Within r2SCAN+SOC, Hf₃Te₂Se [R32, No. 155] is found to have a V/N of 22.1 Å³ per atom.
Within r2SCAN shifted to the HSE06 gap, Al₉KO₁₄ [P2₁/c, No. 14] is found to have a static index of refraction (electronic only) of 1.63, an electronic contribution to the dielectric constant of 2.65, a real part of the complex refractive index at 589 nm of 1.64, a zero-frequency electronic birefringence Δn(0) of 0.007, a birefringence at a wavelength of 589 nm of 0.008 and an Abbe coefficient of 74.
ZnGaLa [C2/m, No. 12] was studied in vdW-DF-cx (remark: doubtful: it includes the strain energy of another functional's geometry), where its heat of formation equals -0.57 eV per atom.
O [Fmmm] was studied in HSE06, where its magnitude of the largest O magnetic moment within atomic spheres equals 0.55 Bohr magnetons.
CrMoFe8Rh2 [P-4m2] was studied in MACE-MPA-0 (machine-learned potential), where its V/N equals 12.2 Å³ per atom.
Within PBEsol, Mg₅CaAs₄ [P-3m1, No. 164] ((0001)-plane biaxial strain: +1%) is found to have a hole effective mass (harmonic mean over directions) of 0.189 m_e, a ΔE vs. the undeformed cell of 1.673 meV per atom and an average of the two in-plane principal stresses (tension taken as positive) of 1.221 GPa.
Within r2SCAN, AlGa₃Co₄ [P4/mmm, No. 123] is found to have a B_0 of 186 GPa.
Within r2SCAN+rVV10, Au₂TeS [Cm, No. 8] (T/K = 300) is found to have an a-axis κ_ph within one 100 nm crystallite of 1.4 W m⁻¹ K⁻¹, a grain-interior phonon thermal conductivity parallel to b at 100 nm grain size of 6.5 W m⁻¹ K⁻¹ and a lattice thermal conductivity along the c axis within a single 100 nm grain of 3.5 W m⁻¹ K⁻¹.